{"compound": "Zr2V3IrGa2", "space_group": "Imm2", "method": "DFT (r2SCAN)", "remark": "doubtful; another spin order may be lower", "magnetic moment per formula unit [μB]": 0.94}
{"compound": "Li2SiN2", "space_group": "P-3m1", "method": "DFT (r2SCAN)", "total magnetic moment [μB per formula unit]": 0.00}
{"compound": "Co2PtPdCu2", "space_group": "P-4m2", "method": "DFT (r2SCAN)", "remark": "another spin order may be lower", "net moment per formula unit [μB]": 4.65}
{"compound": "HfTi2NbO8", "space_group": "Cmmm", "method": "DFT (r2SCAN)", "remark": "another spin order may be lower", "net moment per formula unit [μB]": 0.99}
{"compound": "Gd3Pd3CdSn2", "space_group": "Amm2", "method": "DFT (r2SCAN)", "remark": "another spin order may be lower", "net magnetic moment per formula unit [μB]": 22.06}
{"compound": "CuCo4", "space_group": "I4/m", "method": "DFT (r2SCAN)", "total magnetic moment [μB per formula unit]": 7.21}
{"compound": "CrTiCl5", "space_group": "Immm", "method": "hybrid DFT (HSE06)", "remark": "another spin order may be lower", "total magnetic moment per formula unit [μB]": 5.00}
{"compound": "K3MoF6", "space_group": "Fm-3m", "method": "DFT-LDA", "total spin moment [μB/formula unit]": 3.0}
{"compound": "LiFeGeO4", "space_group": "Imma", "method": "r2SCAN+U", "magnetic moment [μB/formula unit]": 0.00}
{"compound": "MnSiF6", "space_group": "R-3", "method": "r2SCAN+rVV10", "magnetic moment [μB/formula unit]": 0.00}
{"compound": "Bi2AcO4Br", "space_group": "P4/mmm", "method": "r2SCAN+rVV10", "net magnetic moment per formula unit [μB]": 0.00}
{"compound": "NaAgMnTe2", "space_group": "Cm", "method": "DFT (PBEsol)", "magnetic moment per formula unit [μB]": 0.00}